Computed values

Within DFT-PBEsol, PbSiO4 (space group Cmmm) (remark: doubtful: the gap is so narrow that the bands may be crossed or inverted) is found to have a theoretical band gap of 0.02 eV.

Within DFT (LDA), In4P3Sb (space group Amm2) (-0.75% biaxial strain in the (100) plane) is found to have a volume of 26.7 Å³/atom.

Within DFT-PBEsol, TaWSn2S8 (space group P3m1) (remark: doubtful: it includes the strain energy of another functional's geometry) is found to have a formation energy of -0.48 eV/atom.

Within DFT-PBEsol, monoclinic dicopper tin trisulfide (+0.5% strain applied along the [001] axis) (remark: without LO-TO splitting) is found to have a highest zone-center phonon of 346 cm-1.

Within DFT-r2SCAN, Sm2(CN2)3 (space group C2/m) is found to have a vibrational free energy (50 K) of 107 meV/atom, a vibrational free energy (100 K) of 105 meV/atom, a vibrational free energy (200 K) of 97 meV/atom, a vibrational free energy (298 K) of 81 meV/atom, a vibrational free energy (600 K) of 3 meV/atom and a vibrational free energy (1000 K) of -150 meV/atom.

CoPdNi4 (space group C2/m) was studied in DFT-PBEsol, where its bulk modulus equals 224 GPa.

BaLaFeNbO6 (space group I-4) was studied in r2SCAN+U, where its energy above hull equals 39 meV/atom and its density equals 6.44 g/cm³.

Within r2SCAN+rVV10, C14H14MnN10 (space group P21/c) is found to have an energy above hull of 280 meV/atom, a cohesive energy of 4.87 eV/atom and a density of 1.60 g/cm³.

Within r2SCAN+U, chromium metaphosphate (CrP3O9) (space group P21/c) is found to have a Neel temperature of 2.7 K, a mean field temperature of 5.1 K, a Curie Weiss temperature of 3.5 K, a magnon bandwidth of 1.7 meV, a fastest magnon speed of 0.23 km/s and a slowest magnon speed of 0.06 km/s.

Within DFT-r2SCAN, LaY3Mg4 (space group P4/mmm) is found to have an electrons per atom (filled shells, La 5d) of 3.0, a band centre from the Fermi level (filled shells, La 5d) of -1.13 eV, an electrons per atom (filled shells, La 4f) of 0.1, a band centre from the Fermi level (filled shells, La 4f) of -0.60 eV, an electrons per atom (filled shells, Y 4d) of 2.4 and a band centre from the Fermi level (filled shells, Y 4d) of -1.05 eV.

Sc3NiRh (space group P21/m) was studied in DFT-r2SCAN, where its elastic constant (C11) equals 117 GPa, its elastic constant (C12) equals 101 GPa, its elastic constant (C13) equals 71.8 GPa, its elastic constant (C22) equals 121 GPa, its elastic constant (C23) equals 101 GPa and its elastic constant (C33) equals 116 GPa.

Within r2SCAN+rVV10, Mo(110)/CaO(110) is found to have a spacing of 2.27 Å.

PdAuTe3 (space group P21/m) was studied in DFT-HSE06, where its theoretical band gap with spin-orbit coupling equals 0.00 eV.

Neutral Co on the La site (CoLa) in La2CoNiN (space group P4/mmm) (supercell of 30 atoms) was studied in DFT-r2SCAN (remark: doubtful: the cell's symmetry or starting geometry may have kept it from a lower structure), where its largest shift of a host atom equals 0.525 Å.

Within HSE06+BSE, scheelite-type LuVO4 (space group I41/a) (at 10 GPa) (remark: doubtful) is found to have a binding energy of the lowest direct exciton of 0.715 eV and a refractive index at 589 nm with excitons of 2.361.

Y6InS4 (space group Cmcm) was studied in DFT-r2SCAN, where its electrons outside the atoms per formula unit equals 0.23.